Task: estimate the DFT-r2SCAN result for Mg1 Sc1 Y3 (C2/m).
Answer: energy above the convex hull 60 meV atom⁻¹, cohesive energy 3.60 eV per atom, total DOS at the Fermi energy 0.72 per eV per atom, γ_band 8.45 mJ/(mol K²) and calculated density 3.74 g/cm3

Task: estimate the r2SCAN+U+rVV10 result for Ag1 Br5 K1 Mn1 (C2/c).
Answer: energy above the convex hull 70 meV atom⁻¹, total DOS at the Fermi energy 0.11 per eV per atom, γ_band 2.08 mJ/(mol K²) and calculated density 4.02 g/cm3

Task: estimate the DFT-r2SCAN result for Ga1 Zr3 (I4/mmm).
Answer: energy above the convex hull 80 meV atom⁻¹, cohesive energy 5.29 eV per atom, total DOS at the Fermi energy 0.83 per eV per atom, γ_band 7.84 mJ/(mol K²) and calculated density 6.86 g/cm3

Q: What does DFT-r2SCAN give for O6 Rh1 Sr2 Y1 (Fm-3m)?
A: The energy above the convex hull is 33 meV atom⁻¹, the cohesive energy is 5.53 eV per atom, the total DOS at the Fermi energy is 0.32 per eV per atom, the γ_band is 7.5 mJ/(mol K²) and the calculated density is 5.57 g/cm3.

Task: estimate the DFT-r2SCAN result for Ru5 Sc3 Si2 (P4/mbm).
Answer: energy above the convex hull 17 meV atom⁻¹, cohesive energy 5.98 eV per atom, total DOS at the Fermi energy 0.72 per eV per atom, γ_band 16.9 mJ/(mol K²) and calculated density 7.50 g/cm3

Task: estimate the r2SCAN+rVV10 result for BaRh4Bi12 (Im-3).
Answer: energy above the convex hull 0.0 meV atom⁻¹, cohesive energy 3.62 eV per atom, total DOS at the Fermi energy 0.57 per eV per atom, γ_band 22.6 mJ/(mol K²), calculated density 10.94 g/cm3 and spin-orbit-corrected formation energy per atom -0.264 eV per atom

Q: What does DFT-r2SCAN give for Ca2Ir2Si2C (C2/m)?
A: The energy above the convex hull is 104 meV atom⁻¹, the cohesive energy is 5.77 eV per atom, the total DOS at the Fermi energy is 0.50 per eV per atom, the γ_band is 8.26 mJ/(mol K²), the calculated density is 7.34 g/cm3 and the spin-orbit-corrected formation energy per atom is -0.707 eV per atom.

Task: estimate the DFT-r2SCAN result for CaTiAs2 (R3m).
Answer: energy above the convex hull 65 meV atom⁻¹, cohesive energy 4.25 eV per atom, total DOS at the Fermi energy 0.26 per eV per atom, γ_band 2.44 mJ/(mol K²) and calculated density 4.60 g/cm3